Task: estimate the r2SCAN result for monoclinic Cd4S3Te [Cm] (ε = -1.5% along [100], all other strain components zero).
Answer: lowest Γ-point phonon frequency excluding acoustic modes (imaginary reported as negative) 29.03 cm-1

Task: estimate the r²SCAN+rVV10 result for triclinic C10H16O10Zn [P-1].
Answer: energy above hull (E_hull) 148 meV/atom, crystal binding energy relative to isolated atoms 4.61 eV per atom and ρ_calc 1.93 g/cc